Computed values

Crystal & Symmetry & Case & Method & Calculated band gap [eV] \\
\hline
tetragonal Au$_{4}$Cu$_{3}$In & #139 & +2.4% uniaxial strain along [100] & DFT-r2SCAN & 0.00 \\